Calculated properties

formula & space group & system & theory & remark & result \\
\hline
ordered Mg$_{0.5}$Zn$_{0.25}$Cd$_{0.25}$Te & Pm, No. 6 & +2.4% equibiaxial strain in (001) & r²SCAN & - & ε(0) 9 \\
ordered In$_{0.75}$Al$_{0.25}$ & R-3m, No. 166 & - & r²SCAN & - & unscreened free-carrier plasma energy ħω_p 9.59 eV; minimum unscreened plasma energy over polarizations 8.69 eV; lowest volume plasmon energy E$_p$ 11.63 eV; −Re(ε)/Im(ε) at a wavelength of 633 nm 3.3; solar absorptivity of the opaque material 8 %; luminous transmittance of a 10 nm thick film 13 % \\
CsCeZn2Br8 & R-3 & - & r2SCAN+U & - & average net Bader charge per Cs atom 0.89 e; average net Bader charge per Ce atom 2.02 e; average net Bader charge per Zn atom 1.03 e; average net Bader charge per Br atom -0.62 e \\
β-NiAs$_2$ & - & - & HSE & doubtful: it includes the strain energy of another functional's geometry & formation energy -0.3 eV atom⁻¹ \\
C$_{20}$H$_{10}$La$_2$O$_{18}$ & P-1, No. 2 & - & r2SCAN+rVV10 & - & b-axis hole mass m$_h$,b 2.1 m_e \\
NiCu & Amm2, No. 38 & keeping the RhCu lattice & GGA-PBEsol & - & net spin moment 0.2 Bohr magnetons per atom \\
SrLaCuN2 & P-3m1 & - & r²SCAN & - & net spin moment 0.0 Bohr magnetons per atom \\
LaPtAlO6 & P312 & at 600 K & r²SCAN & - & force from third-order IFCs as % of that from second-order IFCs at classical thermal displacements 22; 100 × τ$_{4ph}$⁻¹/τ$_{total}$⁻¹ for heat-carrying modes 9; percentage contribution of tunneling to thermal conductivity 15 \\
UCr2Al20 & Fd-3m & (110) surface, ending in half a plane of CrAl over 2 Al & r²SCAN & - & work function Φ 4.3 eV \\
SmPdAs & P6$_3$mc, No. 186 & holes & HSE & - & S (600 K, doping 1e+18 cm⁻³) -11 uV/K; S (600 K, doping 1e+19 cm⁻³) -10 uV/K; S (600 K, doping 1e+20 cm⁻³) -1 uV/K; S (600 K, doping 1e+21 cm⁻³) 22 uV/K \\
Ba6Al2O8(O2) & I4/m & - & r2SCAN+rVV10 & - & V/N 17 Å3/atom \\
CsZr$_8$W$_{60}$Bi$_8$ & Cmmm, No. 65 & - & r2SCAN+rVV10 & - & theoretical band-gap energy 0.0 eV \\
GaAs channel with an a-MgSiO$_3$ dielectric & - & - & r²SCAN & a learned potential made the glass; this method failed its lab check & insulator density 2.592 g/cc; insulator's high-frequency relative permittivity ε$_∞$ 2.401 \\
FeIn$_2$PuO$_8$ & Cmmm, No. 65 & - & r2SCAN+U & - & rms displacement of Pu along the a axis at 298 K 0.053 Å; root-mean-square displacement of plutonium atoms along b at 298 K 0.062 Å; r.m.s. amplitude of thermal vibration of Pu along the c-axis at T = 298 K 0.051 Å; rms displacement of O along the a axis at 298 K 0.085 Å; root-mean-square displacement of oxygen atoms along b at 298 K 0.098 Å; r.m.s. amplitude of thermal vibration of O along the c-axis at T = 298 K 0.083 Å \\
Nb$_3$Si$_2$ & P4/mbm, No. 127 & Ir$_{Nb}$ defect (6-fold site), 1 of 18 replaced & GGA-PBEsol & - & electronic DOS in a window of about ±0.4 eV centered on the Fermi energy 0.565 states/eV per atom \\
TiCu2P2 & P-3m1 & - & HSE & - & theoretical band-gap energy 0.0 eV \\